Calculated properties

SevenNet-l3i5 (machine-learned potential) predicts that Li2S3Si [Cc] has a unit cell volume of 478.4 Å³ and a number of atoms in the cell of 24.
r2SCAN+U gives F4FeNa [C2/c] a unit-cell volume of 300.2 Å³ and a number of atoms in the cell of 24.
DFT (PBEsol) predicts that As3Ga4InP2 [I-4m2] has a volume of the unit cell of 453.0 Å³ and a number of atoms in the cell of 20.
EAM (force field) gives L12 Fe3Pd a unit cell volume (4 atoms) of 50.71 Å³.